{"formula": "Ag1 Br5 Cl1 Cs2 Ge1", "sg": "I4mm, No. 107", "case": "in the Cs₂AgPbBr₅Cl lattice", "xc": "HSE", "electronic density of states near the Fermi level (within about 0.2 eV) [states/eV per atom]": 0.171}